First-principles data

crystal & symmetry & method & remark & result \\
\hline
Ni$_6$GdLa$_2$ & I4$_1$/amd & r²SCAN & - & magnetic moment 7.12 μB/formula unit \\
Fe8Co2Si & C2/m & OFR2 & - & net moment 22.54 μB/formula unit \\
Pt2ZnGa2 & P-3m1 & r²SCAN & - & net magnetic moment 0.00 μB per formula unit \\
RuGdBa$_2$O$_5$N & I4mm & r²SCAN & the magnetic order is undecided & magnetic moment 0.00 μB/formula unit \\
Sn$_2$KI$_4$Cl & Cmcm & r²SCAN & - & magnetic moment 0.00 μB per formula unit \\
antiperovskite Sr$_3$SbN & - & r2SCAN+rVV10 & - & net magnetisation 0.00 μB per formula unit \\
Zn$_{17}$MnHf & R3m & r²SCAN & - & total magnetic moment 4.18 μB per formula unit \\
copper thiophosphate & Pmn2$_1$ & HSE06 & - & total spin moment 0.00 μB/formula unit \\